DFT results

compound; space group; method; result
Ba3Si6O9N4; P3; r²SCAN; "largest linear electro-optic coefficient 0.51 pm/V; maximum n³r 2.80 pm/V; maximum n³r/ε with ε along the applied field 0.31 pm/V"
BeZn3Se4; P-43m; r²SCAN; "largest linear electro-optic coefficient 1.87 pm/V; maximum n³r 28.7 pm/V; maximum n³r/ε with ε along the applied field 3.17 pm/V; refraction index 2.485"
NbCu2KS4; Ama2; r²SCAN; "largest linear electro-optic coefficient 2.35 pm/V; maximum n³r 28.4 pm/V; maximum n³r/ε with ε along the applied field 2.22 pm/V"
yttrium dititanate (Y2Ti2O7); Cmc21; r²SCAN; "largest linear electro-optic coefficient 10.6 pm/V; maximum n³r 112 pm/V; maximum n³r/ε with ε along the applied field 4.52 pm/V"
Ga2Se2S; Cc; r²SCAN; "largest linear electro-optic coefficient 5.66 pm/V; maximum n³r 91.0 pm/V; maximum n³r/ε with ε along the applied field 7.67 pm/V"
silver(I) phosphate (Ag3PO4); R3c; r²SCAN; "largest linear electro-optic coefficient 3.92 pm/V; maximum n³r 33.4 pm/V; maximum n³r/ε with ε along the applied field 1.97 pm/V"
TiPb3O5; P21; r²SCAN; "largest linear electro-optic coefficient 3.16 pm/V; maximum n³r 35.2 pm/V; maximum n³r/ε with ε along the applied field 2.11 pm/V"